DFT results

ZnAg4Mg2Ba (R-3m, no. 166), (11-20) facet, 4.6 Å film by DFT (r2SCAN) → E_surf 0.70 J m-2
CoMn3Si (P2_13, no. 198), (111) facet by DFT (r2SCAN) → E_surf 1.89 J m-2
Hf2MgO5 (Cmcm, no. 63), (010) facet, 10.3 Å film by DFT (LDA) (remark: doubtful: it includes the strain energy of another functional's geometry) → E_surf 1.98 J m-2
Er3CuSnS7 (P63), (10-10) surface, ending in S over S and Er by DFT (r2SCAN) → E_surf 0.58 J m-2
HgAg2GeSe3S (Cm, no. 8), (110) facet by r²SCAN+rVV10 → E_surf 0.40 J m-2
Cs6OCl4 (R-3c, no. 167), (11-20) facet by r²SCAN+rVV10 → E_surf 0.21 J m-2
AlFe3Mn4 (C2/m, no. 12), (10-2) facet by DFT (r2SCAN) → E_surf 2.03 J m-2
double perovskite MgLa2GeO6, (11-20) facet by r²SCAN+rVV10 → E_surf 1.48 J m-2
AlZnSbTe (R3m, no. 160), (01-15) facet by r²SCAN+rVV10 (remark: may be polar) → E_surf 0.79 J m-2
Mg2Zr2TeO12B2 (C2, no. 5), (112) facet by DFT (r2SCAN) (remark: may be polar) → E_surf 1.35 J m-2
zinc selenide (Pmmn, no. 59), (100) facet, 4.0 Å film by hybrid DFT (HSE06) → E_surf 0.24 J m-2 [experiment: ZnSe (F-43m): surface energy 0.6 J/m² ((110) face, fracture energy, fracture experiments)]
CrV5 (P6_3/mmc, no. 194), (10-10) facet, 12.8 Å film by hybrid DFT (HSE06) (remark: doubtful: it includes the strain energy of another functional's geometry) → E_surf 2.89 J m-2
Ti4N (C2/m), (111) surface by DFT (r2SCAN) → E_surf 2.15 J m-2
Pd5CoSi2 (Pmc2_1, no. 26), (100) facet by DFT (r2SCAN) → E_surf 1.69 J m-2
SnAuNi2Sc3Sb2 (P3m1, no. 156), (11-20) facet, no spin by DFT (r2SCAN) → E_surf 1.42 J m-2
WTiO4 (P2_1/m, no. 11), (100) facet by DFT (r2SCAN) → E_surf 0.82 J m-2
SrMg4Ni (Pmma), (100) surface, no spin by DFT (r2SCAN) → E_surf 0.82 J m-2
SnCdCu2Te2S2 (Fmm2, no. 42), (012) facet by DFT (r2SCAN) → E_surf 0.32 J m-2
Al12Fe7 (P-1, no. 2), (011) facet by DFT-PBEsol → E_surf 2.07 J m-2
Ca4Ir8As7 (P21/m), (10-1) surface, ending in half a plane of As over Ir, Ir, Ca, Ir, As, 2 As and CaIr by DFT (r2SCAN) → E_surf 1.08 J m-2
Ta3Ge2 (P4/mbm, no. 127), (100) facet, 6.8 Å film by hybrid DFT (HSE06) (remark: doubtful: it includes the strain energy of another functional's geometry) → E_surf 2.34 J m-2
Ni2Co (Immm, no. 71), (013) facet by DFT (r2SCAN) → E_surf 2.27 J m-2
TaNb2B4 (Immm), (001) surface by DFT-PBEsol → E_surf 3.32 J m-2
Fe3ZrSi2 (C2/m, no. 12), (001) facet by DFT (r2SCAN) → E_surf 2.40 J m-2
Al2GaTi (I4/mmm, no. 139), (112) facet by DFT (r2SCAN) → E_surf 1.56 J m-2
SnAg2Pd5 (I4/mmm, no. 139), (114) facet by DFT (r2SCAN) → E_surf 1.27 J m-2
K3NaRu2O8 (C2/c), (010) surface by DFT (r2SCAN) → E_surf 0.34 J m-2
In2Rh2Ca (P4/mbm, no. 127), (110) facet, terminated by a half-occupied layer of Ca, with RhIn beneath by DFT (r2SCAN) → E_surf 1.25 J m-2
TiMnFeCo (F-43m), (331) surface by DFT (r2SCAN) → E_surf 2.31 J m-2
V3W2Re2Os2Al (I4/mmm), (102) surface by DFT (r2SCAN) → E_surf 3.48 J m-2
Sn3GeTe4 (R3m), (11-20) surface, ending in half a plane of Sn2Te2 over SnGeTe2 by r²SCAN+rVV10 → E_surf 0.39 J m-2
Ni6HfSi6 (P6/mmm, no. 191), (10-11) facet, 7.4 Å film by SOGGA (remark: doubtful: it includes the strain energy of another functional's geometry) → E_surf 2.12 J m-2